DFT results

Formula; Space group; Case; Theory; Remark; Result
Cs4HBrCl2; P2/m; -; r2SCAN+rVV10; -; "energy above hull 52 meV/atom; cohesive energy 2.90 eV/atom; density 3.43 g/cm³"
SrPdO(AsO4); C2/c; -; r2SCAN; "has imaginary modes; without LO-TO splitting"; highest zone-center phonon 833 cm⁻¹
Ga2PSb; I-42d; (110) surface, 4.1 Å film; PBEsol; -; surface ionization energy 5.17 eV
ordered MnGa0.5Al0.5; Pmmm; -; r2SCAN; -; "interband ε2 (3 eV) 15; interband ε2 (5 eV) 9.0"
Mg3Pd2Ga7; C2/c; -; r2SCAN; -; states at the Fermi level 0.26 per eV per atom
SrCoRhSi2; I-4m2; -; r2SCAN; -; bulk modulus 84 GPa
CsRbCa2Sb2; P4mm; on the lattice of CsRbCa2Bi2; vdW-DF3-opt1; -; theoretical smallest direct gap 1.424 eV
HfTaSi4C6; Cm; -; MS2; -; density of states within about 0.4 eV of the Fermi level 0.271 states/eV per atom
C4H14F5N2Sc; Ibam; -; r2SCAN+rVV10; -; "mean Bader charge (N) -1.16 e; mean Bader charge (H) 0.24 e; mean Bader charge (Sc) 2.25 e; mean Bader charge (C) 0.16 e; mean Bader charge (F) -0.80 e"
C5H4Cl2Cu3N3; P2_1/m; mobile holes (h⁺); r2SCAN with spin–orbit coupling; "The undoped crystal's own electrons and holes change the coefficient by 10 μV/K or more up to 10¹⁸ per cm³ at 600 K and up to 10²⁰ at 900 K, and the second set's often at heavier doping and lower temperature too. Those values, of which some even have their sign reversed, hang on the gap, and on giving electrons and holes the same relaxation time. r2SCAN usually makes a gap too narrow. HSE06 gives these bands a gap of 2.11 eV; The holes are so heavy that they may hop rather than move in bands, which the calculation assumes"; "highest power factor over relaxation time (300 K) 4.9 ×10¹⁰ W/(m K² s); highest power factor over relaxation time (600 K) 3.4 ×10¹⁰ W/(m K² s); highest power factor over relaxation time (900 K) 3.0 ×10¹⁰ W/(m K² s)"
h-lithium manganese borate; -; at T = 600 K; r2SCAN+U; -; "frequency below which heat is carried in 100 nm grains (50%) 86 cm-1; frequency below which heat is carried in 100 nm grains (90%) 257 cm-1"
C20H20CoN6O10; P-1; -; r2SCAN+rVV10; -; "electron mass (at 17° from the normal to the bc plane) 4.1 m_e; electron mass (at 17° from b) 12 m_e"
Al2Hf2O7; C2/m; -; evGW0@PBEsol; -; theoretical smallest direct gap 5.743 eV
LaAc3S6; R-3; -; r2SCAN+rVV10; -; formation energy -2.47 eV per atom
cubic Na(100)/tetragonal GeO2(100), fit 2; -; -; r2SCAN+rVV10; this method failed a lab check: work of separation; work of separation 0.977 J/m²
SrHfSiO5; C2/c; -; HSE06; -; theoretical band gap 6.47 eV
a-Al0.93Ba0.07O1.465; -; -; r2SCAN+rVV10; a learned potential made the glass; "density 3.358 g/cm³; Young's modulus 142.262 GPa; mean coordination of the cations 4.763; mean bond length 1.933 Å; formation energy -3.230 eV/atom"
Cd2ZnTe3; Cc; Te on the Cd site, Wyck. 4a, frac. coords. 0.0 0.25 0.5, most defect-favoring growth limit; r2SCAN+rVV10 with HSE06 band edges; -; formation energy with Fermi level in mid gap 1.67 eV
Sc5Mg4Ti; P4/mmm; -; r2SCAN; -; "nearest neighbours (Sc–Ti) 3.02 Å; nearest neighbours (Sc–Mg) 3.19 Å"
ZnB9N; R-3m; -; r2SCAN; -; "field gradient Vzz (Zn) -7.06 ×10²¹ V/m²; field gradient's asymmetry (Zn) 0.00; quadrupole coupling size (Zn) 20.8 MHz; highest NQR line (Zn) 6.25 MHz; field gradient Vzz (N) -1.34 ×10²¹ V/m²; field gradient's asymmetry (N) 0.00"
cesium permanganate (CsMnO4); Pnma; mobile holes (h⁺); r2SCAN with spin–orbit coupling; The holes are so heavy that they may hop rather than move in bands, which the calculation assumes; "highest power factor over relaxation time (300 K) 8.0 ×10¹⁰ W/(m K² s); highest power factor over relaxation time (600 K) 8.8 ×10¹⁰ W/(m K² s)"
Rb2Sc2NpS6; C2/m; -; r2SCAN+rVV10; -; "electron density of states mass 5.4 m_e; effective density of conduction states at 300 K 3.2e+20 per cm³; distance to the next conduction band of its spin 0.01 eV; hole mass 7.3 m_e; hole density of states mass 7.6 m_e; effective density of valence states at 300 K 5.2e+20 per cm³"
Ba2AmOsO6; Fm-3m; -; r2SCAN; -; "mean Bader basin volume (Ba) 23.1 Å³; mean Bader basin volume (Am) 15.9 Å³; mean Bader basin volume (Os) 10.8 Å³; mean Bader basin volume (O) 13.1 Å³"
a-Zr0.88Si0.12O2; -; -; r2SCAN+rVV10; a learned potential made the glass; "density 5.182 g/cm³; Young's modulus 129.811 GPa; mean coordination of the cations 6.237; mean bond length 2.096 Å; formation energy -3.571 eV/atom"